Computed values

r2SCAN+rVV10 predicts that rhombohedral ordered Ba0.25Ca0.75I2 (space group No. 166) has a distance between the nearest calcium and iodine atoms of 3.14 angstrom and a distance between the nearest barium and iodine atoms of 3.39 angstrom.

r2SCAN+rVV10 gives a strontium oxide (100)/lead selenide (110) stack a work of separation per unit area of 0.54 J m-2, a minimum atom–atom distance between film and substrate of 2.33 angstrom and an interface dipole of -1.32 eV.

r2SCAN+rVV10 predicts that triclinic CoSn15Te16 (space group No. 1) has a net magnetic moment μ of 0.00 Bohr magnetons per atom.

r2SCAN predicts that rhombohedral copper(III) fluoride (CuF3) (space group No. 167) has a Bader volume averaged over Cu sites of 6.9 Å3 and a Bader volume averaged over F sites of 12.5 Å3.

r2SCAN predicts that orthorhombic Y3Zn3Ge2 (space group No. 63) has an avg. Im ε_inter for λ from 800 to 2500 nm of 25.

r2SCAN gives Hf4Bi2AsP (space group P-3m1) a calculated electronic band gap E_g with SOC included of 0.00 eV.

r2SCAN gives monoclinic YAu8In2 (space group No. 12) a mean atomic volume of 19.1 A^3/atom.

r2SCAN predicts that KYCu2P2 (space group P-3m1) has a mean atomic volume of 20.1 A^3/atom.

vdW-DF3-opt2 gives rhombohedral Cs2Cl (space group No. 166) a formation energy per atom of -1.39 eV atom⁻¹.

r2SCAN predicts that cubic titanium dioxide (TiO2) (space group No. 227) has a net magnetic moment μ of 0.00 Bohr magnetons per atom.

r2SCAN+rVV10 predicts that a bismuth telluride (0001)/lanthanum nitride (100) stack has a work of separation per unit area of 0.64 J m-2 and a minimum atom–atom distance between film and substrate of 2.15 angstrom.

rev-vdW-DF2 predicts that trigonal Ge2Te3 (space group No. 162) (uniaxial strain ∥ [0001]: +1.5%) has a mean atomic volume of 29.8 A^3/atom.

r2SCAN gives monoclinic calcium metagermanate (CaGeO3) (space group No. 15) an energy above hull (E_hull) of 39 meV/atom, a cohesive energy (E_coh) of 5.39 eV atom⁻¹ and a calculated density of 3.77 g/cm³. Experiment gives CaGeO3 (perovskite, Pnma) a density of 5.17 g/cm³.

PBEsol predicts that triclinic Ge3Se4O2 (space group No. 1) ((010) in-plane biaxial strain of +1.2%) has a lowest zone-center optical phonon frequency (negative if imaginary) of 44.09 cm⁻¹, a ⟨ε_∞⟩ of 8.069 and a directionally averaged long-wavelength refractive index of 2.841.

r2SCAN gives cubic YRhTe (space group No. 216) ((111) in-plane biaxial strain of -2.4%) (remark: doubtful: two programs disagree under PBEsol) a largest Te–ligand distance in the first coordination shell of 2.871 angstrom.

r2SCAN gives tetragonal FeCo2AlC (space group No. 123) a CIE L* of 74, a CIE 1976 a* coordinate of 0.00, a CIE 1976 b* coordinate of 6 and a metric chroma C*_ab of 7.

r2SCAN+rVV10 predicts that a silver hexafluoroantimonate (110)/silicon(110) stack has a work of separation per unit area of 1.77 J m-2, a minimum atom–atom distance between film and substrate of 1.62 angstrom and an interface dipole of 2.26 eV.

r2SCAN+rVV10 gives cubic Ba2AgBi (space group No. 225) a Ba RMS displacement per axis at 298 K of 0.130 angstrom, an Ag RMS displacement per axis at 298 K of 0.184 angstrom and a Bi RMS displacement per axis at 298 K of 0.122 angstrom.

HISS gives tetragonal BaScP (space group No. 129) a mean atomic volume of 31.9 A^3/atom.

PBEsol predicts that a (001) film of CeTeCl (about 8 Å thick) has an a of 4.406 angstrom, an average nearest-neighbor distance ⟨d_NN⟩ of 3.056 angstrom and a thickness excluding van der Waals radii of 6.056 angstrom.

AMSET without the carriers' screening of phonons (r2SCAN's bands fitted to HSE06's, with spin-orbit coupling) predicts that monoclinic ordered Cd0.5Zn0.5Se0.25S0.75 (space group No. 5) has an AMSET-calculated electron mobility μ_e at 900 K of 54 cm² V⁻¹ s⁻¹, an n-type PF_max at 900 K calculated with AMSET of 4.4 μW/(cm K²), an n-type Seebeck coefficient S (10¹⁹ cm⁻³, 900 K, AMSET) of -225 μV/K, a ZT at optimal n-type doping (T = 900 K, assumed κ_L) of 0.31, a μ_e (AMSET, 900 K, second-best axis) of 54 cm² V⁻¹ s⁻¹ and an inverse electron lifetime due to polar phonons in the impurity-free crystal at 900 K of 156.5 per ps.

r2SCAN gives tetragonal K2HgO2 (space group No. 139) (at a temperature of 300 K) a lattice contribution to the thermal conductivity along a within one grain of size 100 nm of 1.9 W m⁻¹ K⁻¹, a phonon thermal conductivity in the b direction inside one 100 nm grain of 1.9 W m⁻¹ K⁻¹ and a single-grain lattice thermal conductivity κ_l (c axis, 100 nm grain) of 3.0 W m⁻¹ K⁻¹.

r2SCAN predicts that BaAg3 (space group R-3m) has a modulus of elasticity in shear of 17.5 GPa, a Young's modulus of 46.1 GPa, a Poisson's ratio (μ) of 0.32, a calculated density of 6.99 g/cm³, a bulk modulus of 40.7 GPa and a universal anisotropic index of 1.5.

HSE06+SOC gives Si0.96875Sn0.03125/Si0.5Ge0.5 on Si(001) a conduction band offset E_c(Si0.5Ge0.5) − E_c(Si0.96875Sn0.03125) of 0.192 eV, a valence band offset E_v(Si0.96875Sn0.03125) − E_v(Si0.5Ge0.5) of -0.382 eV, a calculated E_g(Si0.96875Sn0.03125) of 0.971 eV and a calculated E_g(Si0.5Ge0.5) of 0.781 eV.

r2SCAN gives hexagonal ScMn3Ge2 (space group No. 194) a Sc magnetic moment of -0.10 Bohr magnetons and a Ge magnetic moment of -0.08 Bohr magnetons.

r2SCAN predicts that monoclinic ordered Sc0.5Ga0.5N (space group No. 10) has a calculated density of 5.08 g/cm³ and a cohesive energy (E_coh) of 5.23 eV atom⁻¹.

r2SCAN predicts that orthorhombic IrPdB (space group No. 43) has a superconducting transition temperature for μ* = 0.10 of 0.40 K and a superconducting transition temperature for μ* = 0.16 of 0.00 K.

r2SCAN predicts that tetragonal NiCu6Sn (space group No. 129) has a net magnetic moment μ of 0.00 Bohr magnetons per atom.

r2SCAN predicts that HfTi5In6 (space group Immm) has a ⟨q_Bader⟩(Hf) of 0.80 e, a ⟨q_Bader⟩(Ti) of 0.87 e and a ⟨q_Bader⟩(In) of -0.86 e.

r2SCAN+rVV10 predicts that monoclinic LiAgGaBr5 (space group No. 15) has a formation energy per atom of -0.97 eV atom⁻¹.

HSE06 with r2SCAN's spin-orbit shift predicts that monolayer platinum disulfide stacked on monolayer MoTeSe has a calculated E_g(MoTeSe) of 1.592 eV and a calculated E_g(PtS2) of 2.621 eV.

r2SCAN+SOC predicts that hexagonal tungsten trioxide (space group No. 193) has an undoped Seebeck coefficient α at 900 K (scattering rate ∝ DOS) of -803 μV/K.